compound  space group  theory  result
MoSn2  #181  MACE-MPA-0 (machine-learned potential)  cell volume V 176.8 Å³; number of atoms in the cell 9; volume per atom 19.65 Å³
orthorhombic Cu3AsS4  -  HSEsol  cell volume V (Z = 2) 284.6 Å³; volume per atom 17.79 Å³